Calculated properties

r²SCAN with spin–orbit coupling run on ZnRhNiV (P4mm) finished: spin-only saturation magnetization μ₀M_s = 0.47 T
r²SCAN with spin–orbit coupling run on Ga2CrMo5 (P-4m2) finished: spin-only saturation magnetization μ₀M_s = 0.08 T
r²SCAN with spin–orbit coupling run on PtNi6Co5 (Cmmm) finished: spin-only saturation magnetization μ₀M_s = 1.27 T
r²SCAN with spin–orbit coupling run on MnNi5 (Cm) finished: spin-only saturation magnetization μ₀M_s = 1.27 T
r²SCAN with spin–orbit coupling run on CuPt2Co (R-3m) finished: spin-only saturation magnetization μ₀M_s = 0.51 T
r²SCAN with spin–orbit coupling run on Ir6Ni5Fe (Immm) finished: spin-only saturation magnetization μ₀M_s = 0.13 T
r²SCAN with spin–orbit coupling run on Au4TiHf (P4/mmm) finished: spin-only saturation magnetization μ₀M_s = 0.07 T
r²SCAN with spin–orbit coupling run on Ni3CoMo (Cm) finished: spin-only saturation magnetization μ₀M_s = 0.44 T
r²SCAN with spin–orbit coupling run on CoMnGe (P-62m) finished: spin-only saturation magnetization μ₀M_s = 1.39 T; vs lab value: CoMnGe (TiNiSi type, Pnma): saturation moment per atom 1.29 μB
r²SCAN with spin–orbit coupling run on PdNiCo (I4mm) finished: spin-only saturation magnetization μ₀M_s = 0.95 T
r²SCAN with spin–orbit coupling run on RuFeTaZr (P4mm) finished: spin-only saturation magnetization μ₀M_s = 0.19 T
r²SCAN with spin–orbit coupling run on CuRh5Ni6 (Cmmm) finished: spin-only saturation magnetization μ₀M_s = 0.80 T
r²SCAN with spin–orbit coupling run on MnFe6Co (R-3m) finished: spin-only saturation magnetization μ₀M_s = 2.60 T
r²SCAN with spin–orbit coupling run on Ga2VTi3 (P-3m1) finished: spin-only saturation magnetization μ₀M_s = 0.07 T
r²SCAN with spin–orbit coupling run on MnNbGe (I4/mmm) finished: spin-only saturation magnetization μ₀M_s = 0.67 T
r²SCAN with spin–orbit coupling run on Cr2RhIr5 (Amm2) finished: spin-only saturation magnetization μ₀M_s = 0.20 T
r²SCAN with spin–orbit coupling run on Ni14VNb (P4/mmm) finished: spin-only saturation magnetization μ₀M_s = 0.31 T
r²SCAN with spin–orbit coupling run on Cu3Ni6Co2 (R-3m) finished: spin-only saturation magnetization μ₀M_s = 0.71 T